With r2SCAN meta-GGA, we obtain for YTa3C4 [Cmmm] a conventional cell volume of 192.3 Å³ and a number of atoms in the cell of 16.

Calculations on anti-Ruddlesden-Popper Ba4Sb2O [I4/mmm] with r2SCAN meta-GGA yield a volume of the conventional unit cell of 511.1 Å³ and a number of formula units Z of 2.

Calculations on chalcopyrite zinc germanium arsenide with r2SCAN meta-GGA yield a volume of the conventional unit cell (Z = 4) of 359.6 Å³.

Calculations on PdSi [Cmcm] with r2SCAN meta-GGA yield a unit cell volume (8 atoms) of 123.5 Å³ and a volume per atom of 15.44 Å³.